DFT results

Pt₃Au₂In₈ (space group Cmmm, No. 65) / DFT-r2SCAN / energy above the convex hull: 84 meV per atom / cohesive energy (E_coh): 3.74 eV/atom / N(E_F): 0.32 per eV per atom / Sommerfeld parameter γ from the bare DOS at E_F: 9.9 mJ/(mol K²) / D_calc: 11.33 g/cc / formation energy E_f calculated with spin–orbit coupling (SOC): -0.411 eV/atom
Pb₂BiUO₈ (space group Cmmm, No. 65) / DFT-r2SCAN / energy above the convex hull: 85 meV per atom / cohesive energy (E_coh): 4.79 eV/atom / N(E_F): 0.22 per eV per atom / Sommerfeld parameter γ from the bare DOS at E_F: 6.2 mJ/(mol K²) / D_calc: 8.83 g/cc / formation energy E_f calculated with spin–orbit coupling (SOC): -1.711 eV/atom
CaRuZn₃ (space group Cmcm, No. 63) / DFT-r2SCAN / energy above the convex hull: 69 meV per atom / cohesive energy (E_coh): 2.73 eV/atom / N(E_F): 0.44 per eV per atom / Sommerfeld parameter γ from the bare DOS at E_F: 5.25 mJ/(mol K²) / D_calc: 6.34 g/cc
Au₂Zn₂Bi (space group I4/mmm, No. 139) / DFT-r2SCAN / energy above the convex hull: 82 meV per atom / cohesive energy (E_coh): 2.52 eV/atom / N(E_F): 0.35 per eV per atom / Sommerfeld parameter γ from the bare DOS at E_F: 4.15 mJ/(mol K²) / D_calc: 12.47 g/cc / formation energy E_f calculated with spin–orbit coupling (SOC): -0.100 eV/atom
La₂Pd₂Zn (space group P4/mbm, No. 127) / DFT-r2SCAN / energy above the convex hull: 42 meV per atom / cohesive energy (E_coh): 4.24 eV/atom / N(E_F): 0.57 per eV per atom / Sommerfeld parameter γ from the bare DOS at E_F: 6.75 mJ/(mol K²) / D_calc: 7.78 g/cc
YMg5Au2 (space group Immm) / DFT-r2SCAN / energy above the convex hull: 36 meV per atom / cohesive energy (E_coh): 2.90 eV/atom / N(E_F): 0.47 per eV per atom / Sommerfeld parameter γ from the bare DOS at E_F: 8.88 mJ/(mol K²) / D_calc: 5.77 g/cc / formation energy E_f calculated with spin–orbit coupling (SOC): -0.478 eV/atom
Sc₅Al₃C₄ (space group P4/mbm, No. 127) / DFT-r2SCAN / energy above the convex hull: 0.0 meV per atom / cohesive energy (E_coh): 5.76 eV/atom / N(E_F): 0.28 per eV per atom / Sommerfeld parameter γ from the bare DOS at E_F: 7.8 mJ/(mol K²) / D_calc: 3.36 g/cc
YNi₄Ag (space group F4̄3m, No. 216) / DFT-r2SCAN / energy above the convex hull: 27 meV per atom / cohesive energy (E_coh): 4.51 eV/atom / N(E_F): 0.76 per eV per atom / Sommerfeld parameter γ from the bare DOS at E_F: 10.74 mJ/(mol K²) / D_calc: 8.62 g/cc